Computed values

We ran r²SCAN on TiCuSi (P-62m) and found that its mean combined spin moment of each Ti atom and the polarization it induces is 0.74 μ_B.
We ran r2SCAN with HSE06 band edges on fluorine replacing oxygen in Cs3Y(PO4)2 (P21) (site 2a at 0.43 0.32 0.99, in the growth that favours it most) and found that its formation energy ΔE_f with the Fermi level at the center of the bandgap is 0.52 eV.
When CuAu2ZnAl (P21/m) is calculated with r²SCAN, the electronic density of states at the Fermi level N(E_F) is 0.19 per eV per atom.
We ran r2SCAN shifted to the HSE06 gap on Rb2Al2As2O7 (P-3m1) and found that its long-wavelength limit of the optical refractive index n_∞ is 1.67, its high-frequency dielectric constant ε_∞ is 2.78, its RI at 589 nm is 1.69, its long-wavelength Δn is 0.051, its 589 nm birefringence is 0.057 and its Abbe's number is 40.
We ran r2SCAN+rVV10 on the (010) surface of GeNF (Cmc21) (ending in F over Ge) and found that its surface energy per unit area is 0.2 J m-2.
When Tl4RhSbCl12 (P4/mmm) is calculated with r2SCAN+rVV10, the m_e* (DOS) is 0.82 m0, the N_c at room temperature is 1.9e+19 cm^-3, the energy separation to the next conduction band is 1.65 eV, the effective mass of holes is 2.8 m0, the hole density-of-states effective mass is 5.4 m0 and the valence-band effective DOS at room temperature is 3.2e+20 cm^-3.
When MgNi4Al3 (P4/mmm) is calculated with r²SCAN, the 3d-projected local density of states at the Fermi level per eV per nickel atom is 0.52 and the 3p-projected local density of states at the Fermi level per eV per aluminum atom is 0.25.
When ZrCo3B (Pm-3m) is calculated with r²SCAN, the maximum integrated spin magnetization within an atomic sphere is 0.78 μ_B.